DFT results

With PBEsol, harmonic, at constant volume, we obtain for RhPtSn (space group Pnma) (element: Sn) a harmonic Cv(298 K) from PBEsol of 72.0 J/(mol K). With PBEsol, harmonic, at constant volume, we obtain for Os2SiB2 (space group I4/mmm) a harmonic Cv(298 K) from PBEsol of 94.0 J/(mol K). With PBEsol, harmonic, at constant volume, we obtain for LaPt2Si2 (space group P4/nmm) a harmonic Cv(298 K) from PBEsol of 115.0 J/(mol K). Calculations on NbBeB (space group I4_1md) with PBEsol, harmonic, at constant volume yield a harmonic Cv(298 K) from PBEsol of 47.7 J/(mol K). With PBEsol, harmonic, at constant volume, we obtain for Tl2ThSnTe4 (space group C2/m) a harmonic Cv(298 K) from PBEsol of 196.8 J/(mol K). Calculations on LuTeF (space group Pnma) with PBEsol, harmonic, at constant volume yield a harmonic Cv(298 K) from PBEsol of 69.9 J/(mol K). With PBEsol, harmonic, at constant volume, we obtain for Tl2Cu2HfTe4 (space group P42/mcm) (element: Tl) a harmonic Cv(298 K) from PBEsol of 219.6 J/(mol K). Calculations on HfIrSn (space group F-43m) with PBEsol, harmonic, at constant volume yield a harmonic Cv(298 K) from PBEsol of 72.6 J/(mol K). With PBEsol, harmonic, at constant volume, we obtain for RbLaS2 (space group R-3m) a harmonic Cv(298 K) from PBEsol of 95.2 J/(mol K). With PBEsol, harmonic, at constant volume, we obtain for K2AgAsSe4 (space group I-42m) (element: Ag) a harmonic Cv(298 K) from PBEsol of 192.0 J/(mol K). Calculations on NaCaAgC4 (space group R3m) with PBEsol, harmonic, at constant volume yield a harmonic Cv(298 K) from PBEsol of 139.3 J/(mol K). With PBEsol, harmonic, at constant volume, we obtain for BaIn2O4 (space group Fd-3m) a harmonic Cv(298 K) from PBEsol of 147.7 J/(mol K). With PBEsol, harmonic, at constant volume, we obtain for MoGe2 (space group Pnma) (element: Ge) a harmonic Cv(298 K) from PBEsol of 68.7 J/(mol K). With PBEsol, harmonic, at constant volume, we obtain for Tl2CdSnTe4 (space group I-42m) (element: Tl) a harmonic Cv(298 K) from PBEsol of 196.0 J/(mol K). Calculations on YbIrH3 (space group Pm-3m) (element: Ir) with PBEsol, harmonic, at constant volume yield a harmonic Cv(298 K) from PBEsol of 74.0 J/(mol K). Calculations on NaLi3(SO4)2 (space group P-3) with PBEsol, harmonic, at constant volume yield a harmonic Cv(298 K) from PBEsol of 238 J/(mol K). With PBEsol, harmonic, at constant volume, we obtain for La2O2(C4O4) (space group C2/m) a harmonic Cv(298 K) from PBEsol of 196 J/(mol K). With PBEsol, harmonic, at constant volume, we obtain for NaRhGe (space group P4/nmm) (element: Rh) a harmonic Cv(298 K) from PBEsol of 70.5 J/(mol K). Calculations on TbPd2P2 (space group I4/mmm) with PBEsol, harmonic, at constant volume yield a harmonic Cv(298 K) from PBEsol of 115.5 J/(mol K). Calculations on LiBiSb2 (space group P4/mmm) with PBEsol, harmonic, at constant volume yield a harmonic Cv(298 K) from PBEsol of 96.0 J/(mol K). With PBEsol, harmonic, at constant volume, we obtain for CsHoCdTe3 (space group Cmcm) (element: Cs) a harmonic Cv(298 K) from PBEsol of 147.0 J/(mol K). With PBEsol, harmonic, at constant volume, we obtain for Zr2Cu (space group I4/mmm) a harmonic Cv(298 K) from PBEsol of 72.0 J/(mol K). Calculations on half-Heusler ScPtSb (space group F-43m) (element: Sb) with PBEsol, harmonic, at constant volume yield a harmonic Cv(298 K) from PBEsol of 70.8 J/(mol K). Calculations on zirconium sulfocarbide MAX phase (Zr2CS) with PBEsol, harmonic, at constant volume yield a harmonic Cv(298 K) from PBEsol of 81.2 J/(mol K).